Simulation summary

tetragonal MgY2Ag (I-4m2); PET-OMAD-S (machine-learned potential); cell volume (32 atoms): 788.3 Å³
Si5Ge3 (P-43m); GGA-PBEsol; cell volume: 168.8 Å³; number of formula units Z: 1
rhombohedral Pb3Mg2S3Se2 (R3m); r²SCAN; cell volume (hexagonal axes, Z = 3): 724.0 Å³; volume per atom: 24.13 Å³
chalcopyrite LiInS2 (I-42d); GGA-PBEsol; cell volume (16 atoms): 358.5 Å³
orthorhombic Y3GaSe2 (Immm); PET-OMAD-S (machine-learned potential); cell volume: 284.5 Å³; number of formula units Z: 2
titanite-type CaSi2O5; HSE; cell volume (32 atoms): 322.1 Å³
monoclinic Na2NiFeO4 (P2/c); r²SCAN; cell volume (16 atoms): 162.2 Å³
Re3Ga (Pm-3n); GGA-PBE; cell volume (8 atoms): 119.3 Å³; volume per atom: 14.92 Å³
tetragonal IrAuSn4 (P4/mmm); r²SCAN; cell volume (Z = 1): 139.0 Å³
orthorhombic AgCuCd (Imma); PW91; cell volume: 206.6 Å³; number of atoms in the cell: 12
hexagonal ZrB3 (P-62m); r²SCAN; cell volume: 185.4 Å³; number of atoms in the cell: 20
orthorhombic ScZr2Ni4Si4 (Immm); r²SCAN; cell volume: 312.4 Å³; number of atoms in the cell: 22; volume per atom: 14.20 Å³
RbLaIn2Cl6 (R3); PET-OMat-S (machine-learned potential); cell volume (hexagonal axes): 1138 Å³; number of atoms in the cell: 30
face-centered cubic elemental potassium; r2SCAN+D4; cell volume: 301.9 Å³; number of atoms in the cell: 4
TmPO4 (I41/amd); AM05; cell volume: 276.2 Å³; number of atoms in the cell: 24
trigonal Ga3AlN3As (P3m1); r2SCAN+SOC; cell volume: 109.3 Å³; number of atoms in the cell: 8
Ge4S2SeTe (R3m); GGA-PBEsol; cell volume (hexagonal axes): 518.6 Å³; number of formula units Z: 3
tetragonal manganese monoselenide (I-4m2); GGA-PBEsol; cell volume: 92.11 Å³; number of atoms in the cell: 4; volume per atom: 23.03 Å³
RbK3Nb3SbO12 (Cm); PBE0; cell volume (40 atoms): 510.4 Å³
orthorhombic Pd2PtNi5 (Cmmm); GGA-PBEsol; cell volume: 194.3 Å³; number of atoms in the cell: 16
CrTi2SiC4 (P3m1); GGA-PBEsol; cell volume: 93.11 Å³; number of atoms in the cell: 8
Mg2CdHg3O6 (R3); r2SCAN+rVV10; cell volume (hexagonal axes, Z = 3): 538.9 Å³
monoclinic Sc3AlN4 (C2/m); MACE-MPA-0 (machine-learned potential); cell volume (16 atoms): 172.3 Å³
triclinic Ca2Zn7F18 (P-1); r²SCAN; cell volume (27 atoms): 323.2 Å³